- Mn2PtNi9 (P-3m1, No. 164): GGA-PBEsol conventional cell volume (12 atoms) 133.6 Å³
- RbCuInF6 (P-31m, No. 162): r²SCAN conventional cell volume 315.1 Å³, number of formula units Z 2
- Hf5C2N3 (I4/mmm, No. 139): GGA-PBEsol conventional cell volume 234.4 Å³, number of atoms in the cell 20
- Hf2Bi (I4/mmm): r2SCAN+rVV10 conventional cell volume 275.0 Å³, number of atoms in the cell 12
- LaSn2 (Cmmm, No. 65): r2SCAN+rVV10 conventional cell volume 348.7 Å³, number of atoms in the cell 12
- Ni (I4/mmm, No. 139): DFT-LDA conventional cell volume (2 atoms) 20.27 Å³
- Zn3CoAl8O16 (P-4m2, No. 115): r2SCAN+U conventional cell volume (28 atoms) 264.3 Å³, volume per atom 9.440 Å³
- InBAsSb (Pmm2): GGA-PBE conventional cell volume (4 atoms) 94.34 Å³
- monoclinic CaGe2O5: HSE conventional cell volume (Z = 4) 366.1 Å³
- HfZrIn (P4/nmm, No. 129): HSE conventional cell volume 139.3 Å³, number of atoms in the cell 6
- ZrWTe4 (Pc, No. 7): r²SCAN conventional cell volume (12 atoms) 338.1 Å³, volume per atom 28.17 Å³
- RbBr2 (C2/m, No. 12): r2SCAN+SOC conventional cell volume 495.5 Å³, number of atoms in the cell 12